DFT results

| Crystal | Symmetry | Case | Functional | Remark | Result |
|---|---|---|---|---|---|
| CuSc5Te8 | F-43m, No. 216 | - | r2SCAN+rVV10 | - | highest phonon frequency 262 cm-1; highest longitudinal phonon frequency at gamma 262 cm-1; mean phonon frequency 133 cm-1; Debye temperature of the mean phonon frequency 255 K; widest phonon gap 13 cm-1; zero point energy 24.7 meV/atom |
| manganese(II) sulfide | R-3m, No. 166 | - | r2SCAN+rVV10, by a search for non-collinear orders | - | net moment with spins free to turn 0.00 μB per formula unit |
| CoPdTi2 | P4/mmm, No. 123 | - | r²SCAN | - | absorption of a small sphere in water (400 to 700 nm) 13 μm²/μm³; absorption of a small sphere in water (700 to 1350 nm) 7.3 μm²/μm³ |
| N6Ta3Y | P21/m, No. 11 | Na_i | r²SCAN | may include the filling of a band | voltage for one added Na atom -2.79 V |
| La2AlN3 | C2/c | - | r2SCAN+SOC | - | valence spin splitting 0.00 meV; valence spin splitting coefficient α 0.00 eV Å; conduction spin splitting 0.00 meV; conduction spin splitting coefficient α 0.00 eV Å |
| AgCu2PS4 | Pmn21, No. 31 | - | r²SCAN | - | electrons per atom (filled shells, Ag 4d) 9.8; band centre from the valence band top (filled shells, Ag 4d) -3.74 eV; electrons per atom (filled shells, Cu 3d) 9.8; band centre from the valence band top (filled shells, Cu 3d) -1.98 eV; electrons per atom (filled shells, P 3p) 2.8; electrons per atom (filled shells, S 3p) 4.7 |
| AgLaSSe | R-3m, No. 166 | - | r2SCAN+rVV10 | elastically unstable | density 5.90 g/cm³ |
| Tl2PO3 | Pbca | - | r²SCAN | - | electron mass (along a) 0.69 m_e; electron mass (along b) 0.93 m_e; electron mass (along c) 1.6 m_e |